DFT results

At the r²SCAN level, KAg (Pm-3m) shows a net magnetic moment μ of 0.00 μB/atom. At the r2SCAN + SOC level, CsRhTe2 (R-3m) shows a VB spin splitting of 0.00 meV, a k-linear spin-splitting coefficient of the valence band of 0.00 eV Å, a conduction-band spin splitting of 0.00 meV and a spin-splitting coefficient α$_{CB}$ of 0.00 eV Å. At the r2SCAN+rVV10 level, the Sn(100)/ZnF$_2$(100) interface (remark: this method failed a lab check: a work of adhesion's change between two substrates) shows an ideal work of separation of 0.27 J/m2, a work of adhesion (capped at twice the metal surface energy) of 0.27 J/m2 and a contact angle (CA) of 123 °. According to r2SCAN+U+rVV10, Hg3VS2F6 (C2/m) (at 300 K) has a phonon thermal conductivity of 1.1 W/mK, a lattice thermal conductivity without isotope scattering of 1.1 W/mK, a lattice thermal conductivity at a crystallite size of 100 nm of 0.94 W/mK, a lattice component of thermal diffusivity of 0.54 mm²/s, a constant-volume volumetric heat capacity ρc_v of 2.11 MJ/(m³ K) and a heat-capacity-weighted mean anharmonic linewidth relative to frequency (%) of 7.1. At the HSE level, Ti$_2$AgCu (P4mm) shows a formation energy of -0.06 eV per atom. At the r2SCAN+rVV10 level, CuC$_6$N$_2$H$_4$SCl (Ima2) shows a Pugh ratio (K/G) of 2.93, a longitudinal elastic wave velocity (v$_l$) of 3.82 km/s, a shear sound velocity of 1.85 km/s, a mean sound speed of 2.08 km/s, a Debye temperature (Θ$_D$) of 273 K and a minimum lattice contribution to the thermal conductivity of 0.82 W/mK. According to r²SCAN, LuCu3P2 (P-3m1) has an average DOS within approximately ±0.2 eV of the Fermi level of 0.064 states/eV per atom, a VRH shear modulus G of 31.61 GPa, a Young's modulus (Voigt–Reuss–Hill average) of 87.40 GPa, a C$_{11}$ of 237.8 GPa, a C$_{12}$ of 100.3 GPa and a C$_{13}$ of 78.08 GPa. At the r²SCAN level, Sc$_4$NiPt$_2$Ag (R-3m) shows a real part of the relative permittivity at 633 nm of -3.1 and an imaginary relative permittivity (2nk) at 633 nm of 6.9. According to r²SCAN, Pt$_2$AuSi$_4$ (R-3m) has an occupation n_5d per Pt atom of 8.9, an occupied Pt 5d band center relative to the Fermi level of -5.30 eV, an occupation n_5d per Au atom of 9.5, an occupied Au 5d band center relative to the Fermi level of -5.29 eV, an occupation n_3p per Si atom of 2.7 and an occupied Si 3p band center relative to the Fermi level of -4.56 eV. At the r2SCAN shifted to the HSE06 gap level, LaTiSbO$_6$ (Pna2$_1$) shows a real part of the refractive index for E ∥ a at 589 nm of 2.09, a refractive index along the b axis at 589 nm of 2.13 and a RI at 589 nm (along c) of 2.18. According to r²SCAN, Ag$_2$CuAlF$_6$ (C2/m) has an energy separation between the two highest valence bands of 0.15 eV. At the r2SCAN+rVV10 level, Ra$_3$PuSe$_7$ (Imm2) shows a V/N of 32.4 Å3/atom.